Calculated properties

When interstitial Pt in MgO (Fm-3m) is calculated with HSE06 (remark: further charges may be stable), the ZPL position for electron capture by a center of charge +1 is 3.83 eV, the lattice reorganization energy λ (e⁻ capture, initial q = +1) is 1.48 eV, the mean energy of the phonons coupled to electron capture by a center of charge +1 is 65 meV, the lower limit of the Huang-Rhys parameter for electron capture at q = +1 is 22.7, the classical barrier for electron capture by multiphonon emission at a center of charge +1 is 0.93 eV and the E_em (radiative e⁻ capture, initial charge +1) is 2.35 eV.
When SrMgSnCl6 (P42nm) is calculated with r²SCAN+rVV10, the E_f is -2.0 eV per atom.
We ran r²SCAN+rVV10 on tetragonal Ca2AgSb (P4/mmm, No. 123) and found that its width of the energy range where the principal components of Re ε differ in sign is 0.00 eV and its average imaginary part of the interband relative permittivity (800–2500 nm) is 21.
When tetragonal ZrIn2Al (I-4m2, No. 119) is calculated with r²SCAN, the E_f is -0.3 eV per atom.
When CaTiVCo2Sb3 (P3m1) is calculated with r²SCAN, the bulk modulus is 97 GPa.
When orthorhombic CaSc2O4 (Cmcm, No. 63) is calculated with r²SCAN, the peak center of the strongest Raman line is 361 cm^-1, the area % of the strongest Raman peak is 21, the Raman efficiency dS/dΩ of the most intense line is 58 ×10⁻⁹ per cm per sr, the total Raman scattering efficiency is 280 ×10⁻⁹ per cm per sr and the mean ε_∞ is 4.21.
We ran r²SCAN on triclinic Er2Cu(SO4)2(TeO3)2 (P-1, No. 2) (evaluated at temperature T = 300 K) and found that its phonon thermal conductivity (κ_ph) is 2.3 W/(m·K), its lattice thermal conductivity κ_pure of isotopically pure material is 2.3 W/(m·K), its lattice thermal conductivity including grain-boundary scattering (100 nm grains) is 1.8 W/(m·K), its phonon thermal diffusivity is 1.0 mm²/s, its isochoric heat capacity Cv is 2.24 MJ/(m³ K) and its anharmonic phonon linewidth as a percentage of phonon frequency (weighted by heat capacity) is 2.5.
We ran r²SCAN shifted to the HSE06 gap on tetragonal Li14MgSi4 (I-42d, No. 122) and found that its calculated absorption onset energy minus bandgap is 0.21 eV, its photon energy hν at the 10 per micron onset of direct absorption is 1.14 eV, its direct-transition absorption coefficient α(589 nm) is 44 per μm and its maximum theoretical PV efficiency for a 0.5-micrometer-thick absorber (direct absorption only) is 8.0 %.
When cubic NiP2 (Pa-3) is calculated with HSE06 + spin-orbit coupling, the undoped electrical conductivity over relaxation time at room temperature is 6.5 ×10¹⁸ per Ω m s, the undoped electrical conductivity over relaxation time at 600 K is 15 ×10¹⁸ per Ω m s and the undoped electrical conductivity over relaxation time at 900 K is 26 ×10¹⁸ per Ω m s.
We ran r²SCAN on orthorhombic CaLuNi2Al4 (Amm2, No. 38) and found that its resistivity–mean free path product along the worst axis is 20.0 ×10⁻¹⁶ Ω m².
We ran PBEsol on a neutral nitrogen vacancy (next to 3 Ge) in tetragonal ordered Sn0.5Ge2.5N4 (I-4, No. 82) (28 atoms per supercell) (remark: doubtful) and found that its total spin magnetic moment of the cell is 0.486 μ_B and its maximum spin magnetic moment on a single atom is 0.088 μ_B.
We ran r²SCAN on Ta2Co5AlB2 (P4/mbm) and found that its N(E_F) with SOC is 0.50 per eV per atom and its atomisation energy per atom including spin-orbit effects is 5.87 eV per atom.
When CaMgAsO4F (C2/c) is calculated with r²SCAN, the calculated lowest direct bandgap is 5.113 eV.
We ran PBEsol on a neutral silver vacancy in tetragonal Ag2Cu3 (P4_2/m, No. 84) (30 atoms per supercell) and found that its average DOS within approximately ±0.4 eV of the Fermi level is 0.292 states/eV per atom.
When holes in SrIn2N2 (P63/mmc) is calculated with r²SCAN + spin-orbit coupling (remark: The undoped crystal's own electrons and holes change the coefficient by 10 μV/K or more up to 10¹⁹ per cm³ at 900 K, and the second set's often at heavier doping and lower temperature too. Those values hang on the gap, and on giving electrons and holes the same relaxation time. r2SCAN usually makes a gap too narrow. HSE06 gives these bands a gap of 1.12 eV), the S (600 K, doping 1e+18 cm⁻³) is 553 μV/K, the S (600 K, doping 1e+19 cm⁻³) is 364 μV/K and the S (600 K, doping 1e+20 cm⁻³) is 174 μV/K.
When amorphous In73Ga18Zn9 oxide is calculated with r²SCAN+rVV10 (remark: a learned potential made the glass), the density is 6.546 g/cm³, the Young modulus is 117.194 GPa, the mean coordination of the cations is 5.350, the bond length averaged over all bonds is 2.110 Å and the formation energy E_f is -1.806 eV per atom.